Calculated properties

Compound & Space group & Method & Result \\
\hline
Ti6TaMoGe4 & C2/m & vdW-DF3-opt2 & unit cell volume (Z = 2) 374.2 Å³; volume per atom 15.59 Å³ \\
CeV2O7 & Pa-3 & r2SCAN+U & unit cell volume 796.4 Å³; number of atoms in the cell 40; volume per atom 19.91 Å³ \\
Tl$_4$RhRu$_3$O$_{14}$ & Pmna & DFT-r2SCAN & unit cell volume 531.5 Å³; number of formula units Z 2 \\
AlInGaBSb$_4$ & Pm & DFT-r2SCAN & unit cell volume 220.0 Å³; number of atoms in the cell 8; volume per atom 27.51 Å³ \\
Cd$_3$Hg$_2$Se$_3$S$_2$ & Cm & DFT-PBEsol & unit cell volume 542.2 Å³; number of formula units Z 2 \\
PtNb2Te6 & C2/m & r2SCAN+D3(BJ) & unit cell volume (18 atoms) 474.6 Å³; volume per atom 26.37 Å³ \\
ordered Mg$_{0.25}$Zn$_{0.75}$Se$_{0.5}$Te$_{0.25}$S$_{0.25}$ & Cm & B1WC & unit cell volume (16 atoms) 378.8 Å³ \\
Hf$_2$AlSiGe & Cm & PET-OMAD-S (machine-learned potential) & unit cell volume 169.2 Å³; number of formula units Z 2 \\
TaIr$_2$Cu & P4/mmm & DFT (LDA) & unit cell volume (4 atoms) 55.49 Å³ \\
Pb3Bi2Te6 & R-3m & rVV10 & unit cell volume (hexagonal axes, Z = 3) 1188 Å³ \\
PtCd$_3$ & I4/mmm & DFT-HSE06 & unit cell volume 149.1 Å³; number of atoms in the cell 8; volume per atom 18.64 Å³ \\
ZrWN & P3m1 & DFT (LDA) & unit cell volume (3 atoms) 40.56 Å³ \\
Y$_2$SiB$_3$ & Fmmm & DFT-r2SCAN & unit cell volume 656.6 Å³; number of atoms in the cell 48 \\
VSi5C6 & P-4m2 & DFT-PBEsol & unit cell volume (Z = 1) 126.7 Å³ \\
HCrO$_2$ & Pm & DFT-PBEsol & unit cell volume 33.18 Å³; number of atoms in the cell 4 \\
WC-type hafnium mononitride & - & DFT-PBE & unit cell volume 24.03 Å³; number of atoms in the cell 2 \\